Simulation summary

crystal & space group & case & functional & remark & result \\
\hline
InGaF6 & R-3 & electrons & r2SCAN with spin–orbit coupling & - & Seebeck coefficient S at T = 600 K and doping concentration 1e+18 cm⁻³ -498 μV K⁻¹; Seebeck coefficient S at T = 600 K and doping concentration 1e+19 cm⁻³ -302 μV K⁻¹; Seebeck coefficient S at T = 600 K and doping concentration 1e+20 cm⁻³ -127 μV K⁻¹ \\
Cs2Pd3Se4 & Fmmm & electrons & HSE06 with spin–orbit coupling & - & Seebeck coefficient S at T = 600 K and doping concentration 1e+18 cm⁻³ -707 μV K⁻¹; Seebeck coefficient S at T = 600 K and doping concentration 1e+19 cm⁻³ -509 μV K⁻¹; Seebeck coefficient S at T = 600 K and doping concentration 1e+20 cm⁻³ -312 μV K⁻¹; Seebeck coefficient S at T = 600 K and doping concentration 1e+21 cm⁻³ -122 μV K⁻¹ \\
monoclinic AgB4O6F & C2, no. 5 & p-type conduction & HSE06 with spin–orbit coupling & The holes are so heavy that they may hop rather than move in bands, which the calculation assumes & Seebeck coefficient S at T = 600 K and doping concentration 1e+18 cm⁻³ 841 μV K⁻¹; Seebeck coefficient S at T = 600 K and doping concentration 1e+19 cm⁻³ 642 μV K⁻¹; Seebeck coefficient S at T = 600 K and doping concentration 1e+20 cm⁻³ 444 μV K⁻¹; Seebeck coefficient S at T = 600 K and doping concentration 1e+21 cm⁻³ 242 μV K⁻¹ \\
CsCl-type FeSi & - & p-type conduction & r2SCAN with spin–orbit coupling & The undoped crystal's own electrons and holes change the coefficient by 10 μV/K or more up to 10²¹ per cm³ at 300 K, up to 10²¹ at 600 K and up to 10²¹ at 900 K, and the second set's often at heavier doping and lower temperature too. Those values hang on the overlap, and on giving electrons and holes the same relaxation time & Seebeck coefficient S at T = 600 K and doping concentration 1e+18 cm⁻³ 21 μV K⁻¹; Seebeck coefficient S at T = 600 K and doping concentration 1e+19 cm⁻³ 22 μV K⁻¹; Seebeck coefficient S at T = 600 K and doping concentration 1e+20 cm⁻³ 24 μV K⁻¹; Seebeck coefficient S at T = 600 K and doping concentration 1e+21 cm⁻³ 32 μV K⁻¹ \\
monoclinic AgIn(SeO4)2 & C2/m, no. 12 & conduction-band electrons & r2SCAN with spin–orbit coupling & - & Seebeck coefficient S at T = 600 K and doping concentration 1e+18 cm⁻³ -471 μV K⁻¹; Seebeck coefficient S at T = 600 K and doping concentration 1e+19 cm⁻³ -276 μV K⁻¹; Seebeck coefficient S at T = 600 K and doping concentration 1e+20 cm⁻³ -108 μV K⁻¹ \\
tetragonal Ag2CdGeS4 & I-42m, no. 121 & p-type conduction & r2SCAN with spin–orbit coupling & The undoped crystal's own electrons and holes change the coefficient by 10 μV/K or more up to 10¹⁸ per cm³ at 900 K, and the second set's often at heavier doping and lower temperature too. Those values hang on the gap, and on giving electrons and holes the same relaxation time. r2SCAN usually makes a gap too narrow. HSE06 gives these bands a gap of 1.63 eV & Seebeck coefficient S at T = 600 K and doping concentration 1e+18 cm⁻³ 724 μV K⁻¹; Seebeck coefficient S at T = 600 K and doping concentration 1e+19 cm⁻³ 526 μV K⁻¹; Seebeck coefficient S at T = 600 K and doping concentration 1e+20 cm⁻³ 331 μV K⁻¹; Seebeck coefficient S at T = 600 K and doping concentration 1e+21 cm⁻³ 155 μV K⁻¹ \\
PrAlH6 & R-3m & electrons & HSE06 & - & Seebeck coefficient S at T = 600 K and doping concentration 1e+18 cm⁻³ -539 μV K⁻¹; Seebeck coefficient S at T = 600 K and doping concentration 1e+19 cm⁻³ -349 μV K⁻¹; Seebeck coefficient S at T = 600 K and doping concentration 1e+20 cm⁻³ -198 μV K⁻¹; Seebeck coefficient S at T = 600 K and doping concentration 1e+21 cm⁻³ -81 μV K⁻¹ \\
monoclinic SrGeV2O8 & C2/c, no. 15 & conduction-band electrons & HSE06 with spin–orbit coupling & - & Seebeck coefficient S at T = 600 K and doping concentration 1e+18 cm⁻³ -784 μV K⁻¹; Seebeck coefficient S at T = 600 K and doping concentration 1e+19 cm⁻³ -586 μV K⁻¹; Seebeck coefficient S at T = 600 K and doping concentration 1e+20 cm⁻³ -387 μV K⁻¹; Seebeck coefficient S at T = 600 K and doping concentration 1e+21 cm⁻³ -187 μV K⁻¹ \\
rhombohedral TiTa(PO4)3 & R3c, no. 161 & p-type conduction & r2SCAN with spin–orbit coupling & The holes are so heavy that they may hop rather than move in bands, which the calculation assumes & Seebeck coefficient S at T = 600 K and doping concentration 1e+18 cm⁻³ 785 μV K⁻¹; Seebeck coefficient S at T = 600 K and doping concentration 1e+19 cm⁻³ 587 μV K⁻¹; Seebeck coefficient S at T = 600 K and doping concentration 1e+20 cm⁻³ 389 μV K⁻¹; Seebeck coefficient S at T = 600 K and doping concentration 1e+21 cm⁻³ 192 μV K⁻¹ \\
Pb2O3 & P21/c & electrons & HSE06 with spin–orbit coupling & - & Seebeck coefficient S at T = 600 K and doping concentration 1e+18 cm⁻³ -671 μV K⁻¹; Seebeck coefficient S at T = 600 K and doping concentration 1e+19 cm⁻³ -473 μV K⁻¹; Seebeck coefficient S at T = 600 K and doping concentration 1e+20 cm⁻³ -276 μV K⁻¹; Seebeck coefficient S at T = 600 K and doping concentration 1e+21 cm⁻³ -89 μV K⁻¹ \\
double perovskite Sr2NdTaO6 & - & conduction-band electrons & HSE06 & - & Seebeck coefficient S at T = 600 K and doping concentration 1e+18 cm⁻³ -599 μV K⁻¹; Seebeck coefficient S at T = 600 K and doping concentration 1e+19 cm⁻³ -404 μV K⁻¹; Seebeck coefficient S at T = 600 K and doping concentration 1e+20 cm⁻³ -235 μV K⁻¹; Seebeck coefficient S at T = 600 K and doping concentration 1e+21 cm⁻³ -128 μV K⁻¹ \\
tetragonal Rb3ZnH5 & I4/mcm, no. 140 & conduction-band electrons & r2SCAN with spin–orbit coupling & - & Seebeck coefficient S at T = 600 K and doping concentration 1e+18 cm⁻³ -652 μV K⁻¹; Seebeck coefficient S at T = 600 K and doping concentration 1e+19 cm⁻³ -454 μV K⁻¹; Seebeck coefficient S at T = 600 K and doping concentration 1e+20 cm⁻³ -260 μV K⁻¹; Seebeck coefficient S at T = 600 K and doping concentration 1e+21 cm⁻³ -96 μV K⁻¹ \\
rhombohedral K4BeP2 & R-3m, no. 166 & p-type conduction & r2SCAN with spin–orbit coupling & - & Seebeck coefficient S at T = 600 K and doping concentration 1e+18 cm⁻³ 814 μV K⁻¹; Seebeck coefficient S at T = 600 K and doping concentration 1e+19 cm⁻³ 615 μV K⁻¹; Seebeck coefficient S at T = 600 K and doping concentration 1e+20 cm⁻³ 417 μV K⁻¹; Seebeck coefficient S at T = 600 K and doping concentration 1e+21 cm⁻³ 216 μV K⁻¹ \\
Ba2YInSe5 & Cmc21 & holes & HSE06 with spin–orbit coupling & - & Seebeck coefficient S at T = 600 K and doping concentration 1e+18 cm⁻³ 600 μV K⁻¹; Seebeck coefficient S at T = 600 K and doping concentration 1e+19 cm⁻³ 404 μV K⁻¹; Seebeck coefficient S at T = 600 K and doping concentration 1e+20 cm⁻³ 220 μV K⁻¹; Seebeck coefficient S at T = 600 K and doping concentration 1e+21 cm⁻³ 73 μV K⁻¹ \\
stannite Cu2CdSiTe4 & - & p-type conduction & r2SCAN with spin–orbit coupling & The undoped crystal's own electrons and holes change the coefficient by 10 μV/K or more up to 10¹⁸ per cm³ at 600 K and up to 10¹⁹ at 900 K, and the second set's often at heavier doping and lower temperature too. Those values hang on the gap, and on giving electrons and holes the same relaxation time. r2SCAN usually makes a gap too narrow. HSE06 gives these bands a gap of 1.10 eV & Seebeck coefficient S at T = 600 K and doping concentration 1e+18 cm⁻³ 522 μV K⁻¹; Seebeck coefficient S at T = 600 K and doping concentration 1e+19 cm⁻³ 346 μV K⁻¹; Seebeck coefficient S at T = 600 K and doping concentration 1e+20 cm⁻³ 170 μV K⁻¹; Seebeck coefficient S at T = 600 K and doping concentration 1e+21 cm⁻³ 71 μV K⁻¹ \\
CIPS (CuInP2S6) & Cc & electrons & HSE06 with spin–orbit coupling & - & Seebeck coefficient S at T = 600 K and doping concentration 1e+18 cm⁻³ -462 μV K⁻¹; Seebeck coefficient S at T = 600 K and doping concentration 1e+19 cm⁻³ -268 μV K⁻¹; Seebeck coefficient S at T = 600 K and doping concentration 1e+20 cm⁻³ -107 μV K⁻¹; Seebeck coefficient S at T = 600 K and doping concentration 1e+21 cm⁻³ -51 μV K⁻¹ \\
wurtz-stannite Ag2CdSiS4 & - & p-type conduction & HSE06 with spin–orbit coupling & - & Seebeck coefficient S at T = 600 K and doping concentration 1e+18 cm⁻³ 623 μV K⁻¹; Seebeck coefficient S at T = 600 K and doping concentration 1e+19 cm⁻³ 426 μV K⁻¹; Seebeck coefficient S at T = 600 K and doping concentration 1e+20 cm⁻³ 238 μV K⁻¹; Seebeck coefficient S at T = 600 K and doping concentration 1e+21 cm⁻³ 95 μV K⁻¹ \\
smithsonite (ZnCO3) & R-3c, no. 167 & conduction-band electrons & r2SCAN with spin–orbit coupling & - & Seebeck coefficient S at T = 600 K and doping concentration 1e+18 cm⁻³ -601 μV K⁻¹; Seebeck coefficient S at T = 600 K and doping concentration 1e+19 cm⁻³ -404 μV K⁻¹; Seebeck coefficient S at T = 600 K and doping concentration 1e+20 cm⁻³ -213 μV K⁻¹; Seebeck coefficient S at T = 600 K and doping concentration 1e+21 cm⁻³ -72 μV K⁻¹ \\
h-BN & P63/mmc & electrons & HSE06 with spin–orbit coupling & - & Seebeck coefficient S at T = 600 K and doping concentration 1e+18 cm⁻³ -570 μV K⁻¹; Seebeck coefficient S at T = 600 K and doping concentration 1e+19 cm⁻³ -373 μV K⁻¹; Seebeck coefficient S at T = 600 K and doping concentration 1e+20 cm⁻³ -187 μV K⁻¹; Seebeck coefficient S at T = 600 K and doping concentration 1e+21 cm⁻³ -63 μV K⁻¹ \\
Cd3O2Cl2 & P21/c & holes & HSE06 with spin–orbit coupling & - & Seebeck coefficient S at T = 600 K and doping concentration 1e+18 cm⁻³ 730 μV K⁻¹; Seebeck coefficient S at T = 600 K and doping concentration 1e+19 cm⁻³ 532 μV K⁻¹; Seebeck coefficient S at T = 600 K and doping concentration 1e+20 cm⁻³ 336 μV K⁻¹; Seebeck coefficient S at T = 600 K and doping concentration 1e+21 cm⁻³ 159 μV K⁻¹ \\
Ca2SnO4 & Cmce & electrons & r2SCAN with spin–orbit coupling & - & Seebeck coefficient S at T = 600 K and doping concentration 1e+18 cm⁻³ -478 μV K⁻¹; Seebeck coefficient S at T = 600 K and doping concentration 1e+19 cm⁻³ -283 μV K⁻¹; Seebeck coefficient S at T = 600 K and doping concentration 1e+20 cm⁻³ -114 μV K⁻¹ \\
monoclinic ordered Bi2Te1.5Se1.5 & Cm, no. 8 & p-type conduction & HSE06 with spin–orbit coupling & - & Seebeck coefficient S at T = 600 K and doping concentration 1e+18 cm⁻³ 17 μV K⁻¹; Seebeck coefficient S at T = 600 K and doping concentration 1e+19 cm⁻³ 249 μV K⁻¹; Seebeck coefficient S at T = 600 K and doping concentration 1e+20 cm⁻³ 199 μV K⁻¹; Seebeck coefficient S at T = 600 K and doping concentration 1e+21 cm⁻³ 47 μV K⁻¹ \\
rhombohedral Nb2Ru3Sn2 & R3m, no. 160 & p-type conduction & r2SCAN with spin–orbit coupling & The undoped crystal's own electrons and holes change the coefficient by 10 μV/K or more up to 10¹⁸ per cm³ at 300 K, up to 10¹⁹ at 600 K and up to 10²⁰ at 900 K, and the second set's often at heavier doping and lower temperature too. Those values, of which some even have their sign reversed, hang on the gap, and on giving electrons and holes the same relaxation time. HSE06 gives these bands a gap of 0.69 eV & Seebeck coefficient S at T = 600 K and doping concentration 1e+18 cm⁻³ -92 μV K⁻¹; Seebeck coefficient S at T = 600 K and doping concentration 1e+19 cm⁻³ 145 μV K⁻¹; Seebeck coefficient S at T = 600 K and doping concentration 1e+20 cm⁻³ 266 μV K⁻¹; Seebeck coefficient S at T = 600 K and doping concentration 1e+21 cm⁻³ 106 μV K⁻¹ \\
ZnSnP2 & P-4m2 & electrons & HSE06 with spin–orbit coupling & - & Seebeck coefficient S at T = 600 K and doping concentration 1e+18 cm⁻³ -454 μV K⁻¹; Seebeck coefficient S at T = 600 K and doping concentration 1e+19 cm⁻³ -262 μV K⁻¹; Seebeck coefficient S at T = 600 K and doping concentration 1e+20 cm⁻³ -108 μV K⁻¹ \\
HfZnPN & R-3m & electrons & r2SCAN with spin–orbit coupling & The undoped crystal's own electrons and holes change the coefficient by 10 μV/K or more up to 10¹⁹ per cm³ at 600 K and up to 10²⁰ at 900 K, and the second set's often at heavier doping and lower temperature too. Those values, of which some even have their sign reversed, hang on the gap, and on giving electrons and holes the same relaxation time. r2SCAN usually makes a gap too narrow. HSE06 gives these bands a gap of 0.78 eV & Seebeck coefficient S at T = 600 K and doping concentration 1e+18 cm⁻³ 18 μV K⁻¹; Seebeck coefficient S at T = 600 K and doping concentration 1e+19 cm⁻³ -342 μV K⁻¹; Seebeck coefficient S at T = 600 K and doping concentration 1e+20 cm⁻³ -255 μV K⁻¹; Seebeck coefficient S at T = 600 K and doping concentration 1e+21 cm⁻³ -75 μV K⁻¹ \\
monoclinic RuAsTe & P21/c, no. 14 & conduction-band electrons & HSE06 with spin–orbit coupling & - & Seebeck coefficient S at T = 600 K and doping concentration 1e+18 cm⁻³ -686 μV K⁻¹; Seebeck coefficient S at T = 600 K and doping concentration 1e+19 cm⁻³ -489 μV K⁻¹; Seebeck coefficient S at T = 600 K and doping concentration 1e+20 cm⁻³ -299 μV K⁻¹; Seebeck coefficient S at T = 600 K and doping concentration 1e+21 cm⁻³ -140 μV K⁻¹ \\
monoclinic Sr2Bi2O5 & P21/m, no. 11 & p-type conduction & r2SCAN with spin–orbit coupling & - & Seebeck coefficient S at T = 600 K and doping concentration 1e+18 cm⁻³ 722 μV K⁻¹; Seebeck coefficient S at T = 600 K and doping concentration 1e+19 cm⁻³ 524 μV K⁻¹; Seebeck coefficient S at T = 600 K and doping concentration 1e+20 cm⁻³ 327 μV K⁻¹; Seebeck coefficient S at T = 600 K and doping concentration 1e+21 cm⁻³ 145 μV K⁻¹ \\
HoMgIn & P-62m & holes & HSE06 & - & Seebeck coefficient S at T = 600 K and doping concentration 1e+18 cm⁻³ -22 μV K⁻¹; Seebeck coefficient S at T = 600 K and doping concentration 1e+19 cm⁻³ -22 μV K⁻¹; Seebeck coefficient S at T = 600 K and doping concentration 1e+20 cm⁻³ -21 μV K⁻¹; Seebeck coefficient S at T = 600 K and doping concentration 1e+21 cm⁻³ 21 μV K⁻¹ \\
monoclinic OsSbSe & P21/c, no. 14 & conduction-band electrons & r2SCAN with spin–orbit coupling & The undoped crystal's own electrons and holes change the coefficient by 10 μV/K or more up to 10¹⁸ per cm³ at 900 K, and the second set's often at heavier doping and lower temperature too. Those values hang on the gap, and on giving electrons and holes the same relaxation time. r2SCAN usually makes a gap too narrow. HSE06 gives these bands a gap of 1.63 eV & Seebeck coefficient S at T = 600 K and doping concentration 1e+18 cm⁻³ -776 μV K⁻¹; Seebeck coefficient S at T = 600 K and doping concentration 1e+19 cm⁻³ -578 μV K⁻¹; Seebeck coefficient S at T = 600 K and doping concentration 1e+20 cm⁻³ -382 μV K⁻¹; Seebeck coefficient S at T = 600 K and doping concentration 1e+21 cm⁻³ -191 μV K⁻¹ \\
two-layer pseudowollastonite (CaSiO3) & - & p-type conduction & HSE06 with spin–orbit coupling & - & Seebeck coefficient S at T = 600 K and doping concentration 1e+18 cm⁻³ 776 μV K⁻¹; Seebeck coefficient S at T = 600 K and doping concentration 1e+19 cm⁻³ 578 μV K⁻¹; Seebeck coefficient S at T = 600 K and doping concentration 1e+20 cm⁻³ 379 μV K⁻¹; Seebeck coefficient S at T = 600 K and doping concentration 1e+21 cm⁻³ 184 μV K⁻¹ \\
hexagonal LiCdBO3 & - & p-type conduction & HSE06 with spin–orbit coupling & - & Seebeck coefficient S at T = 600 K and doping concentration 1e+18 cm⁻³ 668 μV K⁻¹; Seebeck coefficient S at T = 600 K and doping concentration 1e+19 cm⁻³ 470 μV K⁻¹; Seebeck coefficient S at T = 600 K and doping concentration 1e+20 cm⁻³ 274 μV K⁻¹; Seebeck coefficient S at T = 600 K and doping concentration 1e+21 cm⁻³ 96 μV K⁻¹ \\
half-Heusler ScPtSb & - & conduction-band electrons & HSE06 with spin–orbit coupling & - & Seebeck coefficient S at T = 600 K and doping concentration 1e+18 cm⁻³ -698 μV K⁻¹; Seebeck coefficient S at T = 600 K and doping concentration 1e+19 cm⁻³ -511 μV K⁻¹; Seebeck coefficient S at T = 600 K and doping concentration 1e+20 cm⁻³ -314 μV K⁻¹; Seebeck coefficient S at T = 600 K and doping concentration 1e+21 cm⁻³ -132 μV K⁻¹ \\